| compound | symmetry | method | result |
|---|---|---|---|
| La6SbTe3S2 | C2/m, #12 | r2SCAN+rVV10 | unit cell volume 744.0 Å³; number of atoms in the cell 24 |
| Sn2PtSe5S | Cm | rev-vdW-DF2 | unit cell volume (18 atoms) 431.3 Å³; volume per atom 23.96 Å³ |
| K2Na4AlO3 | P-1, #2 | r2SCAN | unit cell volume 613.4 Å³; number of formula units Z 2; volume per atom 30.67 Å³ |
| Zn2Cd2S3Se | Cm, #8 | Stillinger-Weber (force field) | unit cell volume 366.6 Å³; number of formula units Z 2; volume per atom 22.91 Å³ |
| In3Ga2AsSb4 | R3m, #160 | PBEsol0+SOC | unit cell volume (hexagonal axes, 30 atoms) 903.1 Å³; volume per atom 30.10 Å³ |
| BiGeSe4 | P2/c | r2SCAN+rVV10 | unit cell volume 684.2 Å³; number of atoms in the cell 24 |
| delta-ZrH2 | Fm-3m | PBE | unit cell volume (12 atoms) 110.7 Å³ |
| CaHf2O5 | Cmcm, #63 | r2SCAN | unit cell volume (Z = 4) 460.2 Å³ |
| Co8SiGe3 | P-6m2, #187 | PBE | unit cell volume 136.2 Å³; number of atoms in the cell 12 |
| Mg2ScPd2 | C2/m, #12 | r2SCAN | unit cell volume (10 atoms) 176.1 Å³ |
| cadmium selenochromite spinel | - | r2SCAN+rVV10 | unit cell volume (Z = 8) 1246 Å³ |
| USTe | P4/nmm, #129 | r2SCAN | unit cell volume (Z = 2) 153.8 Å³ |
| In4Ag3AuAs8 | P-1, #2 | PBEsol | unit cell volume (16 atoms) 346.8 Å³ |
| SrZn2MgGa | I4mm, #107 | PET-MAD-S 1.6 (machine-learned potential) | unit cell volume (Z = 2) 220.6 Å³ |
| WCo | P4/mmm, #123 | OFR2 | unit cell volume 25.45 Å³; number of atoms in the cell 2 |
| Al4PAs2Sb | Amm2 | GFN1-xTB (tight binding) | unit cell volume 358.3 Å³; number of formula units Z 2 |